Calculated properties

Calculations on cubic Pt (space group Im$\bar{3}$, no. 204) with DFT-r2SCAN yield an E$_{f}$ of 0.13 eV per atom. With HSE06+D3(BJ), we obtain for trigonal Mo$_{2}$ZrS$_{8}$ (space group P$\bar{3}$m1, no. 164) an E$_{f}$ of -0.54 eV per atom.